Calculated properties

Task: estimate the r2SCAN with HSE06 band edges result for the Mo3Ir/amorphous SiO2 interface (remark: a learned potential made the glass; doubtful).
Answer: hole barrier 4.967 eV

Q: What does r2SCAN with HSE06 band edges give for crystalline TaZrN2 on amorphous Al2O3 with 2 O/nm² between them (remark: a learned potential made the glass; doubtful)?
A: The hole barrier is 3.423 eV.

Q: What does r2SCAN with HSE06 band edges give for the TiY/amorphous HfO2 interface (remark: a learned potential made the glass; doubtful)?
A: The hole barrier is 4.57 eV.

Task: estimate the r2SCAN with HSE06 band edges result for the crystalline MoTaN2/amorphous ZrO2 interface (remark: a learned potential made the glass; doubtful).
Answer: hole barrier 4.144 eV

Q: What does r2SCAN with HSE06 band edges give for the crystalline Ru3Ni/amorphous HfO2 interface, with 2 interfacial O atoms per nm² (remark: a learned potential made the glass; doubtful)?
A: The hole barrier is 3.138 eV.

Task: estimate the r2SCAN with HSE06 band edges result for the CaLa/amorphous HfO2 interface (remark: a learned potential made the glass; doubtful).
Answer: hole barrier 4.57 eV

Task: estimate the r2SCAN with HSE06 band edges result for the crystalline Ta3WN4/amorphous Al2O3 interface, with 2 interfacial O atoms per nm² (remark: a learned potential made the glass; doubtful).
Answer: hole barrier 2.89 eV

Task: estimate the r2SCAN with HSE06 band edges result for the crystalline Al3Tc/amorphous ZrO2 interface, with 2 interfacial O atoms per nm² (remark: a learned potential made the glass; doubtful).
Answer: hole barrier 4.092 eV

Q: What does r2SCAN with hybrid band edges give for the amorphous Hf0.8Ti0.2O1.71N0.19/GaN interface (remark: a learned potential made the glass)?
A: The hole barrier is 0.595 eV.

Q: What does r2SCAN with HSE06 band edges give for the Pt3Mo/amorphous ZrO2 interface (remark: a learned potential made the glass; doubtful)?
A: The hole barrier is 3.129 eV.

Task: estimate the r2SCAN with HSE06 band edges result for the Ti3Bi/amorphous ZrO2 interface (remark: a learned potential made the glass; doubtful).
Answer: hole barrier 4.169 eV

Q: What does r2SCAN with hybrid band edges give for amorphous Sr0.8Hf0.2O1.2 on GaN (remark: a learned potential made the glass)?
A: The hole barrier is 0.124 eV.

Task: estimate the r2SCAN with hybrid band edges result for the amorphous Sc2O3/Si(100) interface (remark: a learned potential made the glass; this method failed its lab check).
Answer: hole barrier 3.00 eV and photoemission threshold 2.77 eV

Task: estimate the r2SCAN with hybrid band edges result for the amorphous Al0.8Y0.2O1.5/GaN interface (remark: a learned potential made the glass).
Answer: hole barrier 1.54 eV

Q: What does r2SCAN with hybrid band edges give for the amorphous Al0.9Nb0.1O1.6/GaN interface (remark: a learned potential made the glass)?
A: The hole barrier is 1.332 eV.

Q: What does r2SCAN with HSE06 band edges give for the crystalline W3ZrC4/amorphous Al2O3 interface, with 7 interfacial O atoms per nm² (remark: a learned potential made the glass; doubtful)?
A: The hole barrier is 4.063 eV.